## La2LuO6Sc in P-6m2
r²SCAN results
unit-cell volume (Z = 1): 193.3 Å³

## RbKSn2Sb2 in P3m1
r2SCAN+rVV10 results
volume of the unit cell: 222.3 Å³
number of formula units Z: 1

## strontium nickel molybdate in I4/m
PBE0 results
volume of the conventional unit cell (20 atoms): 242.0 Å³

## Ga4Pd4Y3 in Immm
PBEsol results
unit cell volume: 407.2 Å³
number of atoms in the cell: 22